DFT results

Within r2SCAN+rVV10, C13H14OS in P-1 is found to have a S 3p orbital occupancy per atom of 4.3 and a sulfur 3p band centre (filled states only, valence band top at zero) of -1.26 eV.